Crystal; Symmetry; Case; Functional; Remark; Result
CuNi3Hf4; Pmm2, #25; -; r2SCAN; -; "field gradient Vzz (Cu) 6.06 ×10²¹ V/m²; field gradient's asymmetry (Cu) 0.09; quadrupole coupling size (Cu) 32.2 MHz; highest NQR line (Cu) 16.1 MHz"
Au3PtY4; Pmm2, #25; -; r2SCAN; -; "interband ε2 (3 eV) 6.3; interband ε2 (5 eV) 6.8"
ordered LaPtSi0.5Ge1.5; Amm2, #38; -; PET-MAD-S 1.6 (machine-learned potential); -; "shear modulus (Hill average) 40.03 GPa; Young's modulus (Hill average) 104.7 GPa; highest zone-centre vibration of the computed cell 330.0 cm⁻¹; energy of mixing from LaPtGe2 and LaPtSi2 in the Cmcm structure 23.65 meV/atom; Poisson's ratio (Hill average) 0.307; longitudinal speed of sound in a polycrystal 3.975 km/s"
Cr3FeRh12; P4/mmm; -; r2SCAN; -; magnetic moment 0.10 μB/atom
InCu2S3; Cc, #9; -; r2SCAN; -; magnetic moment 0.00 μB/atom
AlLaGe; I4_1md, #109; hole transport; HSE06 with spin–orbit coupling; -; "highest power factor over relaxation time (300 K) 23 ×10¹⁰ W/(m K² s); highest power factor over relaxation time (600 K) 52 ×10¹⁰ W/(m K² s); highest power factor over relaxation time (900 K) 58 ×10¹⁰ W/(m K² s)"
ordered Pd2Sn0.5Ge0.5; Pnma, #62; -; r2SCAN; -; formation energy -0.53 eV/atom
Os2Er; P6_3/mmc, #194; (10-11)-oriented surface, top layer a half-occupied layer of Os, then ErOs; r2SCAN; -; tensile surface stress averaged over directions 2.8 N/m
Ca2BN2Cl; Pnma, #62; hole transport; HSE06 with spin–orbit coupling; -; "Seebeck coefficient at 900 K (doping 1e+18 per cm³) 820 μV/K; Seebeck coefficient at 900 K (doping 1e+19 per cm³) 621 μV/K; Seebeck coefficient at 900 K (doping 1e+20 per cm³) 423 μV/K; Seebeck coefficient at 900 K (doping 1e+21 per cm³) 225 μV/K"
Au2PdF8; P2_1/c, #14; at 300 kelvin; r2SCAN; -; "lattice thermal conductivity (a) 1.0 W/(m K); lattice thermal conductivity (b) 2.3 W/(m K); lattice thermal conductivity (c) 2.0 W/(m K)"
Ca4LuO(BO3)3; Cm; holes; r2SCAN with spin–orbit coupling; The holes are so heavy that they may hop rather than move in bands, which the calculation assumes; "Seebeck coefficient at 600 K (doping 1e+18 per cm³) 812 μV/K; Seebeck coefficient at 600 K (doping 1e+19 per cm³) 614 μV/K; Seebeck coefficient at 600 K (doping 1e+20 per cm³) 415 μV/K; Seebeck coefficient at 600 K (doping 1e+21 per cm³) 217 μV/K"
AlAuHo; Pnma, #62; -; r2SCAN; -; "plasma frequency 3.58 eV; rms Fermi velocity 4.45 ×10⁵ m/s; resistivity times mean free path 18.6 ×10⁻¹⁶ Ω m²; lowest plasma frequency 2.70 eV; highest plasma frequency 4.63 eV; resistivity times mean free path along best axis 10.9 ×10⁻¹⁶ Ω m²"